{"compound": "CuAu₂Zn₃", "space_group": "Cmmm, No. 65", "method": "r2SCAN meta-GGA", "elastic shear modulus [GPa]": 29.5, "Young's modulus [GPa]": 82.5, "Poisson ratio": 0.40, "mass density [g cm⁻³]": 12.4, "B [GPa]": 134, "universal anisotropy index A^U": 4.4}
{"compound": "LaMgInGe₂", "space_group": "P3m1, No. 156", "method": "r2SCAN meta-GGA", "elastic shear modulus [GPa]": 44.0, "Young's modulus [GPa]": 107, "Poisson ratio": 0.21, "mass density [g cm⁻³]": 5.57, "B [GPa]": 61.9, "universal anisotropy index A^U": 0.11}
{"compound": "Mg3BN3", "space_group": "P63/mmc", "method": "r2SCAN meta-GGA", "elastic shear modulus [GPa]": 35.1, "Young's modulus [GPa]": 94.8}
{"compound": "SrAg₄In₈", "space_group": "I4/mmm, No. 139", "method": "r2SCAN meta-GGA", "elastic shear modulus [GPa]": 18.0, "Young's modulus [GPa]": 48.8, "Poisson ratio": 0.36, "mass density [g cm⁻³]": 7.97, "B [GPa]": 57.6, "universal anisotropy index A^U": 0.07}
{"compound": "ordered RhIn₀.₇₅Ga₀.₂₅", "space_group": "P4/mmm, No. 123", "method": "r2SCAN meta-GGA", "elastic shear modulus [GPa]": 70.2, "Young's modulus [GPa]": 186, "Poisson ratio": 0.33, "mass density [g cm⁻³]": 10.9, "B [GPa]": 179, "universal anisotropy index A^U": 0.63}
{"compound": "RuAsP", "space_group": "Pmn2₁, No. 31", "method": "r2SCAN meta-GGA", "elastic shear modulus [GPa]": 133, "Young's modulus [GPa]": 321, "Poisson ratio": 0.20, "mass density [g cm⁻³]": 7.30, "B [GPa]": 177, "universal anisotropy index A^U": 0.45, "experiment": "RuAsP (loellingite, Pnnm): density = 7.41 g/cm³ (298 K)"}
{"compound": "LaNb(PO4)2(SO4)", "space_group": "Cc", "method": "r2SCAN+rVV10", "elastic shear modulus [GPa]": 24, "Young's modulus [GPa]": 64}
{"compound": "Zr₆CuSn₂", "space_group": "Cmcm, No. 63", "method": "r2SCAN+rVV10", "elastic shear modulus [GPa]": 49, "Young's modulus [GPa]": 128}